We ran r2SCAN meta-GGA on CoNiPd2As2 [#72] and found that its mean atoms-in-molecules (AIM) basin volume for Co is 10.3 Å3, its mean atoms-in-molecules (AIM) basin volume for Ni is 10.5 Å3, its mean atoms-in-molecules (AIM) basin volume for Pd is 16.4 Å3 and its mean atoms-in-molecules (AIM) basin volume for As is 14.9 Å3.